Calculated properties

| Crystal | Symmetry | Theory | Result |
|---|---|---|---|
| Bi4 Cl1 I3 S4 | Pm | SevenNet-0+D3(BJ) (machine-learned potential) | cell volume V (12 atoms) 345.2 Å³ |
| HfNbF6 | Fm-3m | DFT-r2SCAN | cell volume V (32 atoms) 567.8 Å³; volume per atom 17.74 Å³ |
| Nb1 Pt1 | P4/mmm | DFT-r2SCAN | cell volume V 32.29 Å³; number of atoms in the cell 2; volume per atom 16.14 Å³ |
| BaVGe2O7 | Cmcm | PBE+U | cell volume V (Z = 4) 664.8 Å³; volume per atom 15.11 Å³ |
| La1 P2 Sc1 | R-3m | DFT-PBEsol | cell volume V (hexagonal axes) 266.1 Å³; number of formula units Z 3; volume per atom 22.17 Å³ |
| Pd1 Sc1 Zn2 | Fm-3m | DFT-r2SCAN | cell volume V (16 atoms) 247.2 Å³ |
| Bi1 Pd8 Pt2 | C2/m | DFT-PBEsol | cell volume V 337.6 Å³; number of formula units Z 2 |
| In2 Mg2 O5 | P6_3/mmc | MACE-MPA-0 (machine-learned potential) | cell volume V (Z = 2) 241.4 Å³ |
| BaCaZn2Sn2 | C2/m | PET-OMat-S (machine-learned potential) | cell volume V 336.2 Å³; number of atoms in the cell 12; volume per atom 28.02 Å³ |
| In2PAs | P3m1 | DFT-r2SCAN | cell volume V 216.7 Å³; number of atoms in the cell 8; volume per atom 27.09 Å³ |
| In1 S1 Sc2 | R-3m | DFT (LDA) | cell volume V (hexagonal axes, 12 atoms) 234.8 Å³ |
| Bi2 Br1 La1 O4 | P4/mmm | DFT-r2SCAN | cell volume V (Z = 1) 148.6 Å³ |
| N1 O4 Zr1 | P2_1/m | r2SCAN+rVV10 | cell volume V 290.2 Å³; number of atoms in the cell 24 |
| Ca1 Fe1 Mg1 O6 Sr1 | F-43m | OFR2 | cell volume V (Z = 4) 498.8 Å³ |
| C2 Nb1 Tl1 | P6_3mc | MACE-MPA-0+D3(BJ) (machine-learned potential) | cell volume V (Z = 2) 128.1 Å³ |
| LuScHfC2 | Imm2 | PET-MAD-S 1.6 (machine-learned potential) | cell volume V (Z = 2) 160.0 Å³; volume per atom 16.00 Å³ |